Simulation summary

PBEsol gives cubic BaMoO₃ a unit cell volume (5 atoms) of 64.54 Å³.
PBEsol predicts that Y₆ScGaN₈ (C2/m) has a unit cell volume of 426.9 Å³ and a number of formula units Z of 2.
PBE predicts that KBrO₃ (R3m) has a unit cell volume (hexagonal axes, 15 atoms) of 281.2 Å³.
r2SCAN gives Ta₂ReB₂ (P4/mbm) a unit cell volume (Z = 2) of 119.0 Å³.
PBEsol predicts that Be₂BO₃H (R3̄c) has a unit cell volume (hexagonal axes) of 403.0 Å³ and a number of atoms in the cell of 42.
r2SCAN gives Sr₃CaS₂O₂ (P4/mmm) a unit cell volume (8 atoms) of 177.6 Å³ and a volume per atom of 22.20 Å³.
PBE gives Ca₄Pd₄NiAs₅ (Cmcm) a unit cell volume (56 atoms) of 1141 Å³.
r2SCAN gives LaAuSi (P6₃/mmc) a unit cell volume of 140.4 Å³ and a number of atoms in the cell of 6.
r2SCAN predicts that MnFeGe (Pnma) has a unit cell volume of 159.8 Å³ and a number of atoms in the cell of 12.
Stillinger-Weber (force field) predicts that wurtzite CdSe (P63mc) has a unit cell volume of 110.7 Å³ and a number of atoms in the cell of 4.
PBE predicts that V₂CN (R3̄m) has a unit cell volume (hexagonal axes, 12 atoms) of 106.5 Å³.
MACE-MPA-0 (machine-learned potential) predicts that BAl₃N₂As₂ (Cm) has a unit cell volume (16 atoms) of 230.5 Å³ and a volume per atom of 14.41 Å³.
SevenNet-l3i5 (machine-learned potential) predicts that SrRhNiSb₂ (P4/nmm) has a unit cell volume (Z = 2) of 217.4 Å³ and a volume per atom of 21.74 Å³.
r2SCAN predicts that rock-salt CsF has a unit cell volume (8 atoms) of 219.1 Å³.
HSE06 gives monoclinic TlGaSe₂ a unit cell volume (Z = 16) of 1882 Å³.
optPBE-vdW predicts that CuAlO₂ (C2/m) has a unit cell volume of 82.49 Å³ and a number of atoms in the cell of 8.